Computed values

Within PET-OMat-S (machine-learned potential), wurtzite AlAs (P6₃mc, no. 186) is found to have a volume of the conventional unit cell (4 atoms) of 94.22 Å³ and a volume per atom of 23.55 Å³. orthorhombic Ca₃Cu₂Ga₉ (Immm, no. 71) was studied in DFT-r2SCAN, where its volume of the conventional unit cell (Z = 2) equals 507.4 Å³. Within r2SCAN+rVV10, monoclinic As₅CuSn₃ (P2₁/m, no. 11) is found to have a volume of the conventional unit cell (18 atoms) of 483.1 Å³. K2ZnP (R-3m) was studied in DFT-r2SCAN, where its volume of the conventional unit cell (hexagonal axes) equals 901.4 Å³ and its number of formula units Z equals 6. Within PET-MAD-S 1.6 (machine-learned potential), monoclinic I₃In₄Sb₃ (P2/m, no. 10) is found to have a volume of the conventional unit cell (Z = 1) of 348.1 Å³. rhombohedral I₆MnTl₂V (R3̄, no. 148) was studied in r2SCAN+U, where its volume of the conventional unit cell (hexagonal axes, Z = 3) equals 1111 Å³ and its volume per atom equals 37.03 Å³. Within PET-OMat-S (machine-learned potential), tetragonal N₅Nb₃Ti₂ (I4/mmm, no. 139) is found to have a volume of the conventional unit cell of 210.5 Å³ and a number of formula units Z of 2. tetragonal Al₂MoW₅ (P4̄m2, no. 115) was studied in DFT-PBEsol, where its volume of the conventional unit cell (8 atoms) equals 121.2 Å³. Within DFT-PBE, rhombohedral Mg₂O₅Zn₃ (R3m, no. 160) is found to have a volume of the conventional unit cell (hexagonal axes) of 369.5 Å³ and a number of formula units Z of 3. Within r2SCANh, orthorhombic Mg₂O₅W (Cmcm, no. 63) is found to have a volume of the conventional unit cell of 380.2 Å³ and a number of atoms in the cell of 32. orthorhombic Ca₂HgIr₂ (Immm, no. 71) was studied in DFT-r2SCAN, where its volume of the conventional unit cell equals 217.4 Å³ and its number of atoms in the cell equals 10. diamond cubic Si (Fd3̄m, no. 227) was studied in PW91, where its volume of the conventional unit cell equals 163.8 Å³, its number of atoms in the cell equals 8 and its volume per atom equals 20.47 Å³.